| crystal | space group | functional | result |
|---|---|---|---|
| Lu<sub>5</sub>Re<sub>2</sub>C<sub>7</sub> | No. 65 | DFT-r2SCAN | energy above hull 0.0 meV/atom; cohesive energy 6.98 eV/atom; states at Fermi level 0.19 per eV per atom; unenhanced Sommerfeld coefficient 6.4 mJ/(mol K²); density 11.89 g/cm³; formation energy with spin-orbit coupling -0.541 eV/atom |
| Sc<sub>4</sub>Mo<sub>2</sub>Si<sub>3</sub>C<sub>3</sub> | No. 15 | DFT-r2SCAN | energy above hull 11 meV/atom; cohesive energy 6.01 eV/atom; states at Fermi level 0.26 per eV per atom; unenhanced Sommerfeld coefficient 7.3 mJ/(mol K²); density 4.66 g/cm³ |
| LuRuGa<sub>2</sub> | No. 11 | DFT-r2SCAN | energy above hull 19 meV/atom; cohesive energy 4.68 eV/atom; states at Fermi level 0.43 per eV per atom; unenhanced Sommerfeld coefficient 4.04 mJ/(mol K²); density 9.97 g/cm³ |
| LaMg9Pd3 | C2/m | DFT-r2SCAN | energy above hull 44 meV/atom; cohesive energy 2.82 eV/atom; states at Fermi level 0.49 per eV per atom; unenhanced Sommerfeld coefficient 14.9 mJ/(mol K²); density 4.22 g/cm³ |
| TiNi<sub>2</sub>Pt | No. 63 | DFT-r2SCAN | energy above hull 0.0 meV/atom; cohesive energy 5.58 eV/atom; states at Fermi level 0.23 per eV per atom; unenhanced Sommerfeld coefficient 2.20 mJ/(mol K²); density 11.81 g/cm³; formation energy with spin-orbit coupling -0.662 eV/atom |
| Rb<sub>2</sub>NbTe<sub>3</sub>O<sub>12</sub> | No. 166 | DFT-r2SCAN | energy above hull 17 meV/atom; cohesive energy 4.36 eV/atom; states at Fermi level 0.17 per eV per atom; unenhanced Sommerfeld coefficient 7.2 mJ/(mol K²); density 5.07 g/cm³; formation energy with spin-orbit coupling -1.637 eV/atom |
| PdZnAl<sub>3</sub> | No. 64 | DFT-r2SCAN | energy above hull 110 meV/atom; cohesive energy 3.57 eV/atom; states at Fermi level 0.26 per eV per atom; unenhanced Sommerfeld coefficient 3.10 mJ/(mol K²); density 5.27 g/cm³ |
| La<sub>2</sub>Rh<sub>4</sub>PtSn<sub>3</sub> | No. 115 | DFT-r2SCAN | energy above hull 98 meV/atom; cohesive energy 5.26 eV/atom; states at Fermi level 0.59 per eV per atom; unenhanced Sommerfeld coefficient 13.9 mJ/(mol K²); density 9.74 g/cm³; formation energy with spin-orbit coupling -0.742 eV/atom |
| TaVMo<sub>2</sub>B<sub>4</sub> | No. 38 | DFT-r2SCAN | energy above hull 12 meV/atom; cohesive energy 6.79 eV/atom; states at Fermi level 0.44 per eV per atom; unenhanced Sommerfeld coefficient 8.32 mJ/(mol K²); density 9.48 g/cm³; formation energy with spin-orbit coupling -0.711 eV/atom |
| MnFe | C2/m | DFT-r2SCAN | energy above hull 106 meV/atom; cohesive energy 3.84 eV/atom; states at Fermi level 0.65 per eV per atom; unenhanced Sommerfeld coefficient 3.06 mJ/(mol K²); density 7.08 g/cm³ |
| AgOs<sub>2</sub>F<sub>12</sub> | No. 2 | r²SCAN+rVV10 | energy above hull 0.0 meV/atom; cohesive energy 3.95 eV/atom; states at Fermi level 0.29 per eV per atom; unenhanced Sommerfeld coefficient 10.5 mJ/(mol K²); density 5.77 g/cm³; formation energy with spin-orbit coupling -1.892 eV/atom |
| Ti2AuC | Cmcm | DFT-r2SCAN | energy above hull 1 meV/atom; cohesive energy 5.87 eV/atom; states at Fermi level 0.66 per eV per atom; unenhanced Sommerfeld coefficient 6.20 mJ/(mol K²); density 9.21 g/cm³; formation energy with spin-orbit coupling -0.783 eV/atom |
| MgPt<sub>3</sub>In<sub>5</sub> | No. 15 | DFT-r2SCAN | energy above hull 0.0 meV/atom; cohesive energy 4.06 eV/atom; states at Fermi level 0.42 per eV per atom; unenhanced Sommerfeld coefficient 9.00 mJ/(mol K²); density 10.09 g/cm³; formation energy with spin-orbit coupling -0.621 eV/atom |
| Y<sub>4</sub>CoAg | No. 15 | DFT-r2SCAN | energy above hull 32 meV/atom; cohesive energy 4.13 eV/atom; states at Fermi level 0.75 per eV per atom; unenhanced Sommerfeld coefficient 10.56 mJ/(mol K²); density 5.54 g/cm³ |
| Cs3CrCl7 | P21/c | r²SCAN+U+rVV10 | energy above hull 71 meV/atom; states at Fermi level 0.53 per eV per atom; unenhanced Sommerfeld coefficient 13.6 mJ/(mol K²); density 3.44 g/cm³ |
| GdAuAs2 | Pnma | DFT-r2SCAN | energy above hull 68 meV/atom; cohesive energy 4.12 eV/atom; states at Fermi level 0.10 per eV per atom; unenhanced Sommerfeld coefficient 0.96 mJ/(mol K²); density 9.95 g/cm³; formation energy with spin-orbit coupling -0.826 eV/atom |
| RbAgPb<sub>2</sub>Cl<sub>7</sub> | No. 119 | r²SCAN+rVV10 | energy above hull 118 meV/atom; cohesive energy 3.06 eV/atom; states at Fermi level 0.31 per eV per atom; unenhanced Sommerfeld coefficient 8.0 mJ/(mol K²); density 4.41 g/cm³; formation energy with spin-orbit coupling -1.248 eV/atom |
| Rh<sub>2</sub>Se<sub>3</sub> | No. 163 | DFT-r2SCAN | energy above hull 47 meV/atom; cohesive energy 4.16 eV/atom; states at Fermi level 0.27 per eV per atom; unenhanced Sommerfeld coefficient 3.20 mJ/(mol K²); density 7.44 g/cm³ |
| MnTa6C3S6 | C2/m | DFT-r2SCAN | energy above hull 0.0 meV/atom; cohesive energy 6.78 eV/atom; states at Fermi level 0.24 per eV per atom; unenhanced Sommerfeld coefficient 9.1 mJ/(mol K²); density 9.03 g/cm³; formation energy with spin-orbit coupling -1.053 eV/atom |
| Ti3TaSn2C2 | P3m1 | DFT-r2SCAN | energy above hull 24 meV/atom; cohesive energy 6.18 eV/atom; states at Fermi level 0.46 per eV per atom; unenhanced Sommerfeld coefficient 8.64 mJ/(mol K²); density 8.11 g/cm³; formation energy with spin-orbit coupling -0.707 eV/atom |
| ordered Ta<sub>5</sub>Se<sub>0.5</sub>S<sub>1.5</sub> | No. 99 | r²SCAN+rVV10 | energy above hull 30 meV/atom; cohesive energy 7.38 eV/atom; states at Fermi level 0.46 per eV per atom; unenhanced Sommerfeld coefficient 7.56 mJ/(mol K²); density 13.54 g/cm³; formation energy with spin-orbit coupling -0.573 eV/atom |
| La<sub>2</sub>Cu<sub>7</sub>Zn<sub>3</sub> | No. 10 | DFT-r2SCAN | energy above hull 2 meV/atom; cohesive energy 3.52 eV/atom; states at Fermi level 0.55 per eV per atom; unenhanced Sommerfeld coefficient 15.6 mJ/(mol K²); density 7.82 g/cm³ |
| YMgSi | Pnma | DFT-r2SCAN | energy above hull 64 meV/atom; cohesive energy 4.09 eV/atom; states at Fermi level 0.49 per eV per atom; unenhanced Sommerfeld coefficient 3.48 mJ/(mol K²); density 3.63 g/cm³ |
| La<sub>2</sub>Pt<sub>3</sub>Ga<sub>2</sub> | No. 63 | DFT-r2SCAN | energy above hull 0.0 meV/atom; cohesive energy 5.51 eV/atom; states at Fermi level 0.44 per eV per atom; unenhanced Sommerfeld coefficient 7.21 mJ/(mol K²); density 11.19 g/cm³; formation energy with spin-orbit coupling -1.109 eV/atom |